Sr2Sb2O2S3 in C2/m by r2SCAN with spin–orbit coupling -> Seebeck coefficient along the maximum-conductivity direction at zero doping and T = 600 K -634 uV/K, Seebeck coefficient along the maximum-conductivity direction at zero doping and T = 900 K -385 uV/K, intrinsic Seebeck coefficient along the second most conductive axis at 600 K 665 uV/K, intrinsic Seebeck coefficient along the second most conductive axis at 900 K 526 uV/K, Seebeck coefficient α without doping (third most conductive axis, T = 600 K) 538 uV/K, Seebeck coefficient α without doping (third most conductive axis, T = 900 K) 456 uV/K
half-Heusler zirconium nickel tin by HSE06 with spin–orbit coupling -> 300 K thermoelectric power (TEP) without doping -359 uV/K, 600 K thermoelectric power (TEP) without doping -182 uV/K, 900 K thermoelectric power (TEP) without doping -130 uV/K
PbSn3Te4 in #65 by HSE06 with spin–orbit coupling -> Seebeck tensor component S_cc at 300 K without doping 34 uV/K, Seebeck tensor component S_cc at 600 K without doping 41 uV/K, Seebeck tensor component S_cc at 900 K without doping 60 uV/K
Ba2Ca2BiAsO in #107 by r2SCAN with spin–orbit coupling (remark: The undoped crystal's own electrons and holes change the coefficient by 10 μV/K or more up to 10¹⁹ per cm³ at 600 K and up to 10¹⁹ at 900 K, and the second set's often at heavier doping and lower temperature too. Those values hang on the gap, and on giving electrons and holes the same relaxation time. r2SCAN usually makes a gap too narrow. HSE06 gives these bands a gap of 0.39 eV) -> 600 K thermoelectric power (TEP) without doping -9 uV/K, 900 K thermoelectric power (TEP) without doping -8 uV/K
CuIn4SbS8 in #160 by HSE06 with spin–orbit coupling -> 300 K thermoelectric power (TEP) without doping -350 uV/K, 600 K thermoelectric power (TEP) without doping -174 uV/K, 900 K thermoelectric power (TEP) without doping -126 uV/K
Ag2ZnSnTe3S in Cm by r2SCAN with spin–orbit coupling (remark: The undoped crystal's own electrons and holes change the coefficient by 10 μV/K or more up to 10¹⁹ per cm³ at 300 K, up to 10²⁰ at 600 K and up to 10²⁰ at 900 K, and the second set's often at heavier doping and lower temperature too. Those values, of which some even have their sign reversed, hang on the gap, and on giving electrons and holes the same relaxation time. r2SCAN usually makes a gap too narrow. HSE06 gives these bands a gap of 0.39 eV) -> Seebeck coefficient α without doping (third most conductive axis, T = 300 K) -76 uV/K, Seebeck coefficient α without doping (third most conductive axis, T = 600 K) -83 uV/K, Seebeck coefficient α without doping (third most conductive axis, T = 900 K) -70 uV/K
Ga7Te10 in #155 by r2SCAN with spin–orbit coupling (remark: The undoped crystal's own electrons and holes change the coefficient by 10 μV/K or more up to 10¹⁹ per cm³ at 900 K, and the second set's often at heavier doping and lower temperature too. Those values hang on the gap, and on giving electrons and holes the same relaxation time. r2SCAN usually makes a gap too narrow. In the DFT code and without spin-orbit coupling, HSE06 gives these bands a gap of 1.58 eV) -> Seebeck tensor component S_aa at 600 K without doping -331 uV/K, Seebeck tensor component S_aa at 900 K without doping -246 uV/K, Seebeck tensor component S_cc at 600 K without doping -296 uV/K, Seebeck tensor component S_cc at 900 K without doping -239 uV/K
roquesite (copper indium sulfide) by HSE06 with spin–orbit coupling -> 900 K thermoelectric power (TEP) without doping -410 uV/K
BaSnO2 in P21/c by r2SCAN with spin–orbit coupling -> 900 K thermoelectric power (TEP) without doping -183 uV/K
Ag5(PO4)F2 in #38 by r2SCAN with spin–orbit coupling (remark: The undoped crystal's own electrons and holes change the coefficient by 10 μV/K or more up to 10¹⁸ per cm³ at 300 K, up to 10¹⁹ at 600 K and up to 10²⁰ at 900 K, and the second set's often at heavier doping and lower temperature too. Those values, of which some even have their sign reversed, hang on the gap, and on giving electrons and holes the same relaxation time. r2SCAN usually makes a gap too narrow. HSE06 gives these bands a gap of 1.47 eV) -> Seebeck tensor component S_aa at 300 K without doping -186 uV/K, Seebeck tensor component S_aa at 600 K without doping -82 uV/K, Seebeck tensor component S_aa at 900 K without doping -63 uV/K, Seebeck coefficient S_b of the undoped material at 300 K -611 uV/K, Seebeck coefficient S_b of the undoped material at 600 K -332 uV/K, Seebeck coefficient S_b of the undoped material at 900 K -248 uV/K
Y4Te3Se2S2 in C2/m by r2SCAN with spin–orbit coupling -> 900 K thermoelectric power (TEP) without doping -661 uV/K
marcasite-type RuSb2 in Pnnm by r2SCAN with spin–orbit coupling (remark: The undoped crystal's own electrons and holes change the coefficient by 10 μV/K or more up to 10¹⁸ per cm³ at 300 K, up to 10²⁰ at 600 K and up to 10²⁰ at 900 K, and the second set's often at heavier doping and lower temperature too. Those values hang on the gap, and on giving electrons and holes the same relaxation time. HSE06 gives these bands a gap of 0.52 eV) -> Seebeck tensor component S_aa at 300 K without doping 37 uV/K, Seebeck tensor component S_aa at 600 K without doping 43 uV/K, Seebeck tensor component S_aa at 900 K without doping 37 uV/K, Seebeck coefficient S_b of the undoped material at 300 K 302 uV/K, Seebeck coefficient S_b of the undoped material at 600 K 238 uV/K, Seebeck coefficient S_b of the undoped material at 900 K 203 uV/K
Ge2Sb2S5 in #164 by HSE06 with spin–orbit coupling -> 600 K thermoelectric power (TEP) without doping -52 uV/K, 900 K thermoelectric power (TEP) without doping -63 uV/K
RbAuBr4 in P21/c by r2SCAN with spin–orbit coupling (remark: The undoped crystal's own electrons and holes change the coefficient by 10 μV/K or more up to 10¹⁸ per cm³ at 900 K, and the second set's often at heavier doping and lower temperature too. Those values hang on the gap, and on giving electrons and holes the same relaxation time. r2SCAN usually makes a gap too narrow; The holes are so heavy that they may hop rather than move in bands, which the calculation assumes) -> Seebeck coefficient along the maximum-conductivity direction at zero doping and T = 900 K -317 uV/K, Seebeck coefficient α without doping (third most conductive axis, T = 900 K) 385 uV/K
Hf2TiPt4Sb4 in #121 by r2SCAN with spin–orbit coupling (remark: The undoped crystal's own electrons and holes change the coefficient by 10 μV/K or more up to 10¹⁸ per cm³ at 900 K, and the second set's often at heavier doping and lower temperature too. Those values hang on the gap, and on giving electrons and holes the same relaxation time. HSE06 gives these bands a gap of 1.19 eV) -> 600 K thermoelectric power (TEP) without doping 62 uV/K, 900 K thermoelectric power (TEP) without doping 113 uV/K
La6Ge3S14 in #143 by r2SCAN with spin–orbit coupling -> 900 K thermoelectric power (TEP) without doping -390 uV/K